With r²SCAN, we obtain for CuCrZrS4 (space group P2/m) an electron effective mass along [010] of 0.23 m_e, an electron effective mass along a direction 2° from [101] of 0.92 m_e and an electron effective mass along a direction 28° from [100] of 20 m_e.
With r²SCAN, we obtain for Ca2Au3Zn4Al (space group P-4m2) an Au 5d electron count per atom (filled states) of 9.8, an occupied Au 5d band center relative to the Fermi level of -5.06 eV, a Zn 3d electron count per atom (filled states) of 10, an occupied Zn 3d band center relative to the Fermi level of -7.60 eV, an Al 3p electron count per atom (filled states) of 3.1 and an occupied Al 3p band center relative to the Fermi level of -2.95 eV.
With r²SCAN, we obtain for BaLaAg2 (space group Pmn21) (remark: metallic, and in good metals electrons carry most of the heat) a bulk modulus divided by modulus of rigidity of 2.87, a longitudinal sound velocity of 2.85 km s⁻¹, a shear sound velocity of 1.39 km s⁻¹, a mean sound velocity v_m of 1.56 km s⁻¹, a θ_Debye of 147 K and a κ_L,min of 0.31 W/m·K.
Calculations on MgLa2Sn8 (space group Cmmm) with PBEsol yield a lattice parameter along the a axis of 6.671 Å, a b-axis lattice constant of 6.682 Å and a lattice parameter c of 13.18 Å.